With r²SCAN, we obtain for rokühnite (H4FeO2Cl2) a d_max from Fe to its first coordination shell of 2.071 Å.